rhombohedral KScO<sub>2</sub> (No. 166); DFT-r2SCAN (remark: without LO-TO splitting); ω<sub>max</sub>(Γ) 534 cm-1
tetragonal TlScSe<sub>2</sub> (No. 140); DFT-PBEsol; calculated direct gap E<sub>g</sub>,dir 1.174 eV
tetragonal TiGeTe (No. 129); DFT-r2SCAN; calculated density 6.32 g/cm3; cohesive energy per atom 4.23 eV/atom; density of states at the Fermi energy 0.301 per eV per atom
O3-NaRhO2 (R-3m); DFT-PBEsol; softest optical mode frequency at q = 0 (negative if unstable) 175.2 cm-1; average lattice thermal conductivity at room temperature 36.85 W/m-K; lattice thermal conductivity κ<sub>⊥</sub> (normal to c) at room temperature 51.25 W/m-K; orientation-averaged phonon thermal conductivity at room temperature for isotopically pure material 36.90 W/m-K
AgHg2AsCl2 (I-42d); r2SCAN+D4; formation energy -0.45 eV/atom
orthorhombic Na<sub>2</sub>FeSe<sub>2</sub> (No. 72); r2SCAN+rVV10; maximum local magnetic moment 3.32 Bohr magnetons; magnetization 0.00 T; lowest energy among non-FM spin configurations, referenced to FM -12 meV per magnetic atom
hexagonal Th<sub>2</sub>RhAu (No. 187); DFT-r2SCAN; formation energy -0.70 eV/atom
orthorhombic CsGeBr<sub>3</sub> (No. 38); r2SCAN+rVV10; calculated Kane energy parameter of the lowest vertical band-to-band transition 4.39 eV; calculated blueshift of the optical absorption onset from the electronic band gap 0.13 eV
tetragonal LiAlSnSe<sub>4</sub> (No. 82); r2SCAN+rVV10; magnetic moment per atom 0.00 μB per atom
L10 PdAu; EAM (force field); V/N 15.8 Å^3/atom
monoclinic Ca(N<sub>3</sub>)Cl (No. 11); DFT-r2SCAN; ε<sub>∞</sub> 3.24; frequency of the lowest Γ-point optical mode 102 cm-1; frequency of the highest optical mode at the Γ point (LO–TO splitting included) 2237 cm-1
tetragonal ZrSiTe (No. 129); DFT-r2SCAN; width of the hyperbolic energy window 0.43 eV; chroma C* 4; CIELAB lightness 68; CIE a* -2; color coordinate b* -4; lowest principal plasma energy 1.12 eV
hexagonal LaPd<sub>2</sub>H<sub>2</sub> (No. 191); anisotropic Eliashberg theory in PBEsol; critical temperature within the anisotropic Migdal–Eliashberg formalism 1.3 K
monoclinic Y<sub>2</sub>O<sub>2</sub>(TeO<sub>3</sub>) (No. 4); DFT-PBE; calculated density 5.32 g/cm3; cohesive energy per atom 5.93 eV/atom
ZrSiC2 (P3m1); PW91 (remark: doubtful: it includes the strain energy of another functional's geometry); formation energy -0.06 eV/atom
nickeline (NiAs) (No. 194), ε_[0001] = -0.75%, uniaxial; DFT-PBEsol; in-plane ρλ product 8.041 10⁻¹⁶ Ω m²; c-axis resistivity scaling figure of merit (ρ<sub>0λ</sub>) 7.644 10⁻¹⁶ Ω m²; strain energy 0.435 meV per atom; uniaxial stress σ (positive in tension) -1.308 GPa
monoclinic CoFeS<sub>4</sub> (No. 14); r2SCAN+rVV10; calculated density 4.99 g/cm3; formation energy ΔE<sub>cp</sub> relative to the most competing phases 18 meV per atom; cohesive energy per atom 4.22 eV/atom; density of states at the Fermi energy 0.25 per eV per atom
Be incorporated into Al<sub>10</sub>Ga<sub>26</sub>N<sub>36</sub>; VASP (PBE+U); defect level above the VBM 0.6793 eV; log₁₀ of the hole capture coefficient C<sub>p</sub> -4.35 cm³/s; emission energy 2.12 eV; radiative capture coefficient C<sub>n</sub> 0.255 10⁻¹³ cm³/s
tetragonal SmGa<sub>2</sub>Al<sub>2</sub> (No. 139); DFT-r2SCAN; calculated density 5.93 g/cm3; formation energy ΔE<sub>cp</sub> relative to the most competing phases 9 meV per atom; density of states at the Fermi energy 0.40 per eV per atom
rhombohedral SmThN<sub>2</sub> (No. 166); DFT-PBEsol; average linear CTE at room temperature from full quasi-harmonic PBEsol calculations 7.2 ppm/°C; PBEsol magnitude of the mean linear thermal expansivity at room temperature 7.0 ppm/°C
K2PdSb2 (Cmcm); DFT-r2SCAN; calculated density 4.30 g/cm3; cohesive energy per atom 2.77 eV/atom
trigonal H<sub>2</sub>P<sub>2</sub>ZrO<sub>6</sub> (No. 164), sheet, 2-layer-thick film; PET-MAD-S 1.6+D3(BJ) (machine-learned potential); energy of cleavage 0.30 J m-2
orthorhombic WMoTe<sub>4</sub> (No. 51), sheet, 3-layer-thick film; rVV10; energy of cleavage 0.47 J m-2
rhombohedral LiBiO<sub>3</sub>(11-20) surface (No. 167), 10.8 Å thick film; DFT-PBE; surface IP 7.47 eV